DFT results

Ti₂NiPt₂CuAl₂ (space group P-4m2)
functional: r2SCAN
distance to the convex hull: 9 meV atom⁻¹
cohesive energy (E_coh): 5.36 eV/atom
density of states at the Fermi energy: 0.54 per eV per atom
bare electronic specific heat coefficient γ: 10.16 mJ/(mol K²)
crystal density: 9.74 g/cm^3
SOC-corrected formation energy: -0.796 eV/atom

In2Se (space group P-3m1)
functional: r2SCAN+rVV10
distance to the convex hull: 49 meV atom⁻¹
cohesive energy (E_coh): 3.05 eV/atom
density of states at the Fermi energy: 0.29 per eV per atom
bare electronic specific heat coefficient γ: 2.07 mJ/(mol K²)
crystal density: 6.41 g/cm^3
experimental value: In2Se (phase not stated): density = 6.17 g/cm³

YVPd₆ (space group P4/mmm)
functional: r2SCAN
distance to the convex hull: 13 meV atom⁻¹
cohesive energy (E_coh): 4.74 eV/atom
density of states at the Fermi energy: 0.43 per eV per atom
bare electronic specific heat coefficient γ: 8.16 mJ/(mol K²)
crystal density: 10.19 g/cm^3

Fe₂Ni₅Al (space group I4/mmm)
functional: r2SCAN
distance to the convex hull: 23 meV atom⁻¹
cohesive energy (E_coh): 4.76 eV/atom
density of states at the Fermi energy: 0.60 per eV per atom
bare electronic specific heat coefficient γ: 11.36 mJ/(mol K²)
crystal density: 8.09 g/cm^3

Li₂CrTiSe₄ (space group P2/m)
functional: r2SCAN
distance to the convex hull: 33 meV atom⁻¹
cohesive energy (E_coh): 3.92 eV/atom
density of states at the Fermi energy: 0.28 per eV per atom
bare electronic specific heat coefficient γ: 5.20 mJ/(mol K²)
crystal density: 4.71 g/cm^3

CaY₂AgAu₂In₃ (space group Amm2)
functional: r2SCAN
distance to the convex hull: 4 meV atom⁻¹
cohesive energy (E_coh): 3.76 eV/atom
density of states at the Fermi energy: 0.42 per eV per atom
bare electronic specific heat coefficient γ: 9.00 mJ/(mol K²)
crystal density: 8.52 g/cm^3
SOC-corrected formation energy: -0.745 eV/atom

LaYSn (space group I4/mmm)
functional: r2SCAN
distance to the convex hull: 0.0 meV atom⁻¹
cohesive energy (E_coh): 4.54 eV/atom
density of states at the Fermi energy: 0.54 per eV per atom
bare electronic specific heat coefficient γ: 3.84 mJ/(mol K²)
crystal density: 5.90 g/cm^3
SOC-corrected formation energy: -0.774 eV/atom

Zr₅Sn₃N (space group P6₃/mcm)
functional: r2SCAN
distance to the convex hull: 0.0 meV atom⁻¹
cohesive energy (E_coh): 5.73 eV/atom
density of states at the Fermi energy: 0.50 per eV per atom
bare electronic specific heat coefficient γ: 10.62 mJ/(mol K²)
crystal density: 7.67 g/cm^3
SOC-corrected formation energy: -0.953 eV/atom

Ti₁₀C₉ (space group C2/c)
functional: r2SCAN
distance to the convex hull: 1 meV atom⁻¹
cohesive energy (E_coh): 7.05 eV/atom
density of states at the Fermi energy: 0.25 per eV per atom
bare electronic specific heat coefficient γ: 11.0 mJ/(mol K²)
crystal density: 4.80 g/cm^3

Ni3RhB2 (space group C2/m)
functional: r2SCAN
distance to the convex hull: 58 meV atom⁻¹
cohesive energy (E_coh): 5.55 eV/atom
density of states at the Fermi energy: 0.39 per eV per atom
bare electronic specific heat coefficient γ: 5.52 mJ/(mol K²)
crystal density: 8.29 g/cm^3

Ca₂Pd₂Ag (space group C2/c)
functional: r2SCAN
distance to the convex hull: 13 meV atom⁻¹
cohesive energy (E_coh): 3.64 eV/atom
density of states at the Fermi energy: 0.29 per eV per atom
bare electronic specific heat coefficient γ: 3.40 mJ/(mol K²)
crystal density: 6.15 g/cm^3

Na₂RhP₂ (space group P4/mbm)
functional: r2SCAN
distance to the convex hull: 0.0 meV atom⁻¹
cohesive energy (E_coh): 3.57 eV/atom
density of states at the Fermi energy: 0.22 per eV per atom
bare electronic specific heat coefficient γ: 2.65 mJ/(mol K²)
crystal density: 4.11 g/cm^3

KRu2(P2O7)2 (space group P-1)
functional: r2SCAN
distance to the convex hull: 0.0 meV atom⁻¹
cohesive energy (E_coh): 5.21 eV/atom
density of states at the Fermi energy: 0.22 per eV per atom
bare electronic specific heat coefficient γ: 10.9 mJ/(mol K²)
crystal density: 3.74 g/cm^3

Pt₈Zn₂Sb (space group C2/m)
functional: r2SCAN
distance to the convex hull: 97 meV atom⁻¹
cohesive energy (E_coh): 4.90 eV/atom
density of states at the Fermi energy: 0.65 per eV per atom
bare electronic specific heat coefficient γ: 16.9 mJ/(mol K²)
crystal density: 17.63 g/cm^3
SOC-corrected formation energy: -0.239 eV/atom

Zr₂Rh₅In (space group Pbam)
functional: r2SCAN
distance to the convex hull: 0.0 meV atom⁻¹
cohesive energy (E_coh): 5.95 eV/atom
density of states at the Fermi energy: 0.59 per eV per atom
bare electronic specific heat coefficient γ: 11.20 mJ/(mol K²)
crystal density: 10.55 g/cm^3

Pd₅Pt₄Ag (space group P4/mmm)
functional: r2SCAN
distance to the convex hull: 16 meV atom⁻¹
cohesive energy (E_coh): 4.64 eV/atom
density of states at the Fermi energy: 1.33 per eV per atom
bare electronic specific heat coefficient γ: 31.5 mJ/(mol K²)
crystal density: 15.46 g/cm^3
SOC-corrected formation energy: -0.042 eV/atom

Hf₅Fe₄Pd (space group P4/mmm)
functional: r2SCAN
distance to the convex hull: 71 meV atom⁻¹
cohesive energy (E_coh): 5.69 eV/atom
density of states at the Fermi energy: 0.43 per eV per atom
bare electronic specific heat coefficient γ: 10.3 mJ/(mol K²)
crystal density: 12.62 g/cm^3
SOC-corrected formation energy: -0.247 eV/atom

BaLaMg₂Sn₂ (space group P-3m1)
functional: r2SCAN
distance to the convex hull: 64 meV atom⁻¹
cohesive energy (E_coh): 3.29 eV/atom
density of states at the Fermi energy: 0.51 per eV per atom
bare electronic specific heat coefficient γ: 7.20 mJ/(mol K²)
crystal density: 4.98 g/cm^3
SOC-corrected formation energy: -0.640 eV/atom

Na₂TlNpBr₈ (space group P2/m)
functional: r2SCAN+rVV10
distance to the convex hull: 54 meV atom⁻¹
cohesive energy (E_coh): 3.19 eV/atom
density of states at the Fermi energy: 0.08 per eV per atom
bare electronic specific heat coefficient γ: 2.2 mJ/(mol K²)
crystal density: 4.75 g/cm^3
SOC-corrected formation energy: -1.397 eV/atom

BaNi₄Sb₂ (space group R-3m)
functional: r2SCAN
distance to the convex hull: 53 meV atom⁻¹
cohesive energy (E_coh): 4.05 eV/atom
density of states at the Fermi energy: 0.50 per eV per atom
bare electronic specific heat coefficient γ: 8.33 mJ/(mol K²)
crystal density: 7.71 g/cm^3
SOC-corrected formation energy: -0.374 eV/atom

Ba₃Pd₃Pt (space group C2/m)
functional: r2SCAN
distance to the convex hull: 100 meV atom⁻¹
cohesive energy (E_coh): 4.04 eV/atom
density of states at the Fermi energy: 0.37 per eV per atom
bare electronic specific heat coefficient γ: 6.16 mJ/(mol K²)
crystal density: 7.78 g/cm^3
SOC-corrected formation energy: -0.586 eV/atom

Ba12MgAu6 (space group Im-3)
functional: r2SCAN
distance to the convex hull: 26 meV atom⁻¹
cohesive energy (E_coh): 2.97 eV/atom
density of states at the Fermi energy: 0.91 per eV per atom
bare electronic specific heat coefficient γ: 40.9 mJ/(mol K²)
crystal density: 5.76 g/cm^3
SOC-corrected formation energy: -0.513 eV/atom

Sr₂Cu₃ZnAs₄ (space group P-4m2)
functional: r2SCAN
distance to the convex hull: 25 meV atom⁻¹
cohesive energy (E_coh): 3.46 eV/atom
density of states at the Fermi energy: 0.14 per eV per atom
bare electronic specific heat coefficient γ: 3.2 mJ/(mol K²)
crystal density: 6.35 g/cm^3

Pa₇Te (space group Fm-3m)
functional: r2SCAN
distance to the convex hull: 0.0 meV atom⁻¹
cohesive energy (E_coh): 6.10 eV/atom
density of states at the Fermi energy: 1.48 per eV per atom
bare electronic specific heat coefficient γ: 27.92 mJ/(mol K²)
crystal density: 14.84 g/cm^3
SOC-corrected formation energy: -0.232 eV/atom